Q: What does r2SCAN+SOC give for monoclinic K₂Li₄LaAcAs₄ in C2/m, no. 12 (remark: doubtful: it includes the strain energy of another functional's geometry)?
A: The energy of mixing ΔE_mix (reference states: KLi₂AcAs₂ and KLi₂LaAs₂, both in space group P3̄m1) is 2.997 meV/atom.